| compound | space group | functional | result |
|---|---|---|---|
| PtMoTi$_4$ | P4/mmm | r²SCAN | unit-cell volume 95.98 Å³; number of atoms in the cell 6; volume per atom 16.00 Å³ |
| Zr$_2$O$_2$STe | P2$_1$ | LDA | volume of the unit cell 196.5 Å³; number of atoms in the cell 12 |